DFT results

According to r²SCAN, Cu3SiSe2S2 (C2, no. 5) has an energy above hull of 4 meV/atom, a cohesive energy of 3.86 eV/atom, a states at Fermi level of 0.75 per eV per atom, an unenhanced Sommerfeld coefficient of 14.16 mJ/(mol K²) and a density of 4.84 g/cm³.
According to r²SCAN, Ni5GeB2 (I4/mcm) has an energy above hull of 50 meV/atom, a cohesive energy of 5.19 eV/atom, a states at Fermi level of 0.47 per eV per atom, an unenhanced Sommerfeld coefficient of 8.88 mJ/(mol K²) and a density of 8.29 g/cm³.
At the r²SCAN level, SrPd6In6 (Immm, no. 71) shows an energy above hull of 50 meV/atom, a cohesive energy of 3.72 eV/atom, a states at Fermi level of 0.57 per eV per atom, an unenhanced Sommerfeld coefficient of 17.3 mJ/(mol K²) and a density of 9.30 g/cm³.
According to r²SCAN, Sc6FeCo5 (Immm, no. 71) has an energy above hull of 48 meV/atom, a cohesive energy of 4.60 eV/atom, a states at Fermi level of 0.32 per eV per atom, an unenhanced Sommerfeld coefficient of 9.0 mJ/(mol K²) and a density of 5.48 g/cm³.
According to r2SCAN+rVV10, PdI4Br (Amm2, no. 38) has an energy above hull of 79 meV/atom, a cohesive energy of 2.05 eV/atom, a states at Fermi level of 0.68 per eV per atom, an unenhanced Sommerfeld coefficient of 9.66 mJ/(mol K²), a density of 5.69 g/cm³ and a formation energy with spin-orbit coupling of -0.102 eV/atom.
At the r2SCAN+rVV10 level, BiNi2Te3 (C2/m, no. 12) shows an energy above hull of 0.0 meV/atom, a cohesive energy of 3.54 eV/atom, a states at Fermi level of 0.35 per eV per atom, an unenhanced Sommerfeld coefficient of 4.98 mJ/(mol K²), a density of 8.38 g/cm³ and a formation energy with spin-orbit coupling of -0.216 eV/atom.
At the r²SCAN level, Zr6FePt2 (Amm2) shows an energy above hull of 83 meV/atom, a cohesive energy of 6.08 eV/atom, a states at Fermi level of 0.86 per eV per atom, an unenhanced Sommerfeld coefficient of 18.18 mJ/(mol K²), a density of 9.33 g/cm³ and a formation energy with spin-orbit coupling of -0.508 eV/atom.
At the r²SCAN level, CaMg4Ag2 (Cmmm, no. 65) shows an energy above hull of 53 meV/atom, a cohesive energy of 2.23 eV/atom, a states at Fermi level of 0.44 per eV per atom, an unenhanced Sommerfeld coefficient of 7.21 mJ/(mol K²) and a density of 3.62 g/cm³.
At the r²SCAN level, Ta2Nb4Si5 (Ibam, no. 72) shows an energy above hull of 63 meV/atom, a cohesive energy of 6.51 eV/atom, a states at Fermi level of 0.46 per eV per atom, an unenhanced Sommerfeld coefficient of 11.9 mJ/(mol K²), a density of 8.42 g/cm³ and a formation energy with spin-orbit coupling of -0.608 eV/atom.
According to r²SCAN, Co7Al3 (C2/m, no. 12) has an energy above hull of 34 meV/atom, a cohesive energy of 4.67 eV/atom, a states at Fermi level of 0.51 per eV per atom, an unenhanced Sommerfeld coefficient of 12.0 mJ/(mol K²) and a density of 7.17 g/cm³.
According to r²SCAN, CaScCu4 (F-43m) has an energy above hull of 97 meV/atom, a cohesive energy of 3.70 eV/atom, a states at Fermi level of 0.59 per eV per atom, an unenhanced Sommerfeld coefficient of 8.28 mJ/(mol K²) and a density of 5.93 g/cm³.
According to r²SCAN, Sc3RhAl3Sn2 (P-62m, no. 189) has an energy above hull of 35 meV/atom, a cohesive energy of 4.63 eV/atom, a states at Fermi level of 0.30 per eV per atom, an unenhanced Sommerfeld coefficient of 6.39 mJ/(mol K²), a density of 5.28 g/cm³ and a formation energy with spin-orbit coupling of -0.760 eV/atom.
At the r²SCAN level, Co5Ni2Pt (Pmmn, no. 59) shows an energy above hull of 32 meV/atom, a cohesive energy of 4.87 eV/atom, a states at Fermi level of 0.65 per eV per atom, an unenhanced Sommerfeld coefficient of 12.24 mJ/(mol K²), a density of 11.15 g/cm³ and a formation energy with spin-orbit coupling of -0.038 eV/atom.
At the r²SCAN level, Sc4ZrAg3 (P4/mmm) shows an energy above hull of 25 meV/atom, a cohesive energy of 3.98 eV/atom, a states at Fermi level of 1.06 per eV per atom, an unenhanced Sommerfeld coefficient of 20.08 mJ/(mol K²) and a density of 5.91 g/cm³.
According to r²SCAN, MnPt5Bi (P4/mmm, no. 123) has an energy above hull of 53 meV/atom, a cohesive energy of 5.17 eV/atom, a states at Fermi level of 0.45 per eV per atom, an unenhanced Sommerfeld coefficient of 7.42 mJ/(mol K²), a density of 16.76 g/cm³ and a formation energy with spin-orbit coupling of -0.266 eV/atom.
At the r²SCAN level, La2Sc2O (P4/mmm, no. 123) shows an energy above hull of 3 meV/atom, a cohesive energy of 5.03 eV/atom, a states at Fermi level of 0.65 per eV per atom, an unenhanced Sommerfeld coefficient of 7.60 mJ/(mol K²) and a density of 5.27 g/cm³.
According to r²SCAN, CaScSn (Pnma) has an energy above hull of 51 meV/atom, a cohesive energy of 3.79 eV/atom, a states at Fermi level of 0.55 per eV per atom, an unenhanced Sommerfeld coefficient of 3.87 mJ/(mol K²), a density of 3.99 g/cm³ and a formation energy with spin-orbit coupling of -0.669 eV/atom.
At the r²SCAN level, Tb5Ni2In4 (Pbam, no. 55) shows an energy above hull of 3 meV/atom, a states at Fermi level of 0.65 per eV per atom, an unenhanced Sommerfeld coefficient of 16.8 mJ/(mol K²) and a density of 8.87 g/cm³.
At the r²SCAN level, Y2NbB6 (P6/mmm) shows an energy above hull of 19 meV/atom, a cohesive energy of 6.48 eV/atom, a states at Fermi level of 0.21 per eV per atom, an unenhanced Sommerfeld coefficient of 4.41 mJ/(mol K²) and a density of 5.64 g/cm³.
At the r²SCAN level, YNi6Pd6 (Immm, no. 71) shows an energy above hull of 44 meV/atom, a cohesive energy of 4.59 eV/atom, a states at Fermi level of 1.12 per eV per atom, an unenhanced Sommerfeld coefficient of 34.2 mJ/(mol K²) and a density of 9.99 g/cm³.
At the r²SCAN level, Pt3In8Ga (Pm-3m, no. 221) shows an energy above hull of 0.0 meV/atom, a cohesive energy of 3.73 eV/atom, a states at Fermi level of 0.34 per eV per atom, an unenhanced Sommerfeld coefficient of 9.7 mJ/(mol K²), a density of 9.75 g/cm³ and a formation energy with spin-orbit coupling of -0.464 eV/atom.
According to r²SCAN, Co4NiPt4 (I4/mmm, no. 139) has an energy above hull of 54 meV/atom, a cohesive energy of 5.22 eV/atom, a states at Fermi level of 0.75 per eV per atom, an unenhanced Sommerfeld coefficient of 15.84 mJ/(mol K²), a density of 15.24 g/cm³ and a formation energy with spin-orbit coupling of -0.074 eV/atom.
At the r²SCAN level, Ag3Zn3In (P63/m, no. 176) shows an energy above hull of 35 meV/atom, a cohesive energy of 2.22 eV/atom, a states at Fermi level of 0.24 per eV per atom, an unenhanced Sommerfeld coefficient of 4.06 mJ/(mol K²) and a density of 9.06 g/cm³.
According to r²SCAN, CaPdZn2Ge (Imm2, no. 44) has an energy above hull of 115 meV/atom, a cohesive energy of 3.10 eV/atom, a states at Fermi level of 0.47 per eV per atom, an unenhanced Sommerfeld coefficient of 5.60 mJ/(mol K²) and a density of 6.26 g/cm³.